DFT results

We ran PET-OMAD-S+D3(BJ) (machine-learned potential) on Ga2AlNAs2 (I-4m2, #119) ((001)-plane biaxial strain: +1%) and found that its volume per atom is 18.1 Å³ per atom.